DFT results

Compound & Symmetry & Case & Functional & Remark & Result \\
\hline
Al₄Ga₂ZnY & P4/mmm, #123 & - & MACE-MPA-0 (machine-learned potential) & - & elastic stiffness c44 30.71 GPa; Poisson's ratio (Hill) 0.326; polycrystalline longitudinal sound velocity 4.940 km/s; S-wave velocity of the polycrystalline material 2.513 km/s; Debye temperature Θ_D from the average sound velocity 316.3 K \\
trigonal La₂O₃(0001) grown on single-layer MoTe₂ & - & - & r²SCAN+rVV10 & this method missed its lab check & out-of-plane static dielectric constant of the film material (bulk value) 24.9; clamped-ion bulk permittivity of the film material in the film thickness direction 4.42 \\
In₃AgCu₂La₃ & P6̄2m, #189 & - & DFT (r2SCAN) & - & DOS at E_F 0.62 per eV per atom \\
Mo₂CaO₄ & Fd3̄m, #227 & - & r²SCAN+U+rVV10 & - & magnetic moment 0.00 Bohr magnetons per atom \\
Nd₂Te₄O₁₁ & C2/c, #15 & - & DFT (r2SCAN) & - & effective hole mass along the ab-plane normal 1.1 m_0; b-axis hole effective mass 3.0 m_0; hole mass along the a-axis 5.0 m_0 \\
wurtzite GaN & - & substitutional Be on the Ga site adjacent to a Ga monovacancy & hybrid DFT (HSE06) & Be_Ga–v_Ga(-4) may not be converged; Be_Ga–v_Ga can rearrange into a lower defect & E_b (E_F at the CBM, energy released on pairing) -1.26 eV \\
Sn₄AlPd₂ & R3̄m, #166 & - & DFT (r2SCAN) & - & d_NN(Pd–Al) 2.53 Å; d_NN(Pd–Sn) 2.76 Å \\
CaHAt & P4/nmm, #129 & - & r²SCAN+rVV10 shifted to the HSE06 gap & - & optical absorption edge at 1 μm⁻¹ (direct transitions only) 4.05 eV; computed absorption onset relative to the band gap 0.45 eV; optical absorption edge at 10 μm⁻¹ (direct transitions only) 4.35 eV; α_dir(589 nm) 0.00 per μm; theoretical maximum power conversion efficiency of a 0.5 μm thick solar cell from direct absorption 0.0 % \\
amorphous In₁₉Si₁₇Se₆₄ & - & - & r²SCAN+rVV10 & a learned potential made the glass; this method failed its lab check; its conductivities tend to be low & κ_AF at 300 K 0.161 W/(m K); thermal diffusivity α at 300 K 0.126 mm²/s \\
BiCa₄AsO & I4mm, #107 & 600 K & DFT (r2SCAN) & - & phonon thermal conductivity along the a axis 1.7 W/(m K); LTC along the b-axis 1.7 W/(m K); lattice part of the thermal conductivity along c 1.1 W/(m K) \\
V₂ScYO₈ & I4̄, #82 & +1.5% biaxial (001) strain at constant perpendicular cell length & hybrid DFT (HSE06) & - & computed energy band gap 4.04 eV \\
BiMnNbO5 & P-1 & - & r²SCAN+U & - & T_ord (mean field) 17 K; Weiss temperature θ_W -12 K; spin wave (SW) bandwidth W_SW 2.4 meV; maximum spin-wave velocity 1.0 km/s; min. magnon speed 0.11 km/s \\
NpNiNaS₃ & Cmcm, #63 & - & DFT (r2SCAN) & - & per-atom electron population of the occupied Ni(3d) states 8.6; occupied Ni 3d band center relative to the Fermi level -2.23 eV; per-atom electron population of the occupied Np(6d) states 2.4; per-atom electron population of the occupied Np(5f) states 4.0; occupied Np 5f band center relative to the Fermi level -1.00 eV; per-atom electron population of the occupied S(3p) states 4.6 \\
La₆Si₂PBr₃ & C2/m, #12 & - & r²SCAN+rVV10 & - & d_NN(La–P) 2.93 Å; d_NN(La–Si) 2.96 Å; d_NN(La–Br) 3.25 Å \\
Sn₄BiTeSe₂ & P2/m, #10 & - & r²SCAN+rVV10 & - & Bi 6s PDOS at E_F (states/eV/Bi atom) 0.020; Bi 6p PDOS at E_F (states/eV/Bi atom) 0.77; Sn 5s PDOS at E_F (states/eV/Sn atom) 0.18; Sn 5p PDOS at E_F (states/eV/Sn atom) 0.22; Te 5s PDOS at E_F (states/eV/Te atom) 0.015; Te 5p PDOS at E_F (states/eV/Te atom) 0.23 \\
CsHgSbTe3 & Cc & - & G0W0 from r²SCAN (with r²SCAN's spin-orbit coupling added) & - & computed E_g^dir (G0W0+SOC) 1.47 eV; computed difference between the direct and fundamental band gaps (G0W0+SOC) 0.18 eV \\